Within r2SCAN, CrRu4Al3 (I4/mmm) is found to have a zz component of the Cr electric-field-gradient tensor in its principal axis system of 0.33 ×10²¹ V/m², a η of the EFG at Cr of 0.00, a magnitude of the Cr quadrupole coupling constant of 1.21 MHz, a max. NQR freq. (Cr) of 0.607 MHz, a zz component of the Ru electric-field-gradient tensor in its principal axis system of 3.06 ×10²¹ V/m² and a η of the EFG at Ru of 0.41.
BiSbTeO6 (No. 163) was studied in r2SCAN, where its zz component of the Bi electric-field-gradient tensor in its principal axis system equals -3.77 ×10²¹ V/m², its η of the EFG at Bi equals 0.00, its magnitude of the Bi quadrupole coupling constant equals 38.5 MHz, its max. NQR freq. (Bi) equals 6.41 MHz, its zz component of the Sb electric-field-gradient tensor in its principal axis system equals 5.10 ×10²¹ V/m² and its η of the EFG at Sb equals 0.00.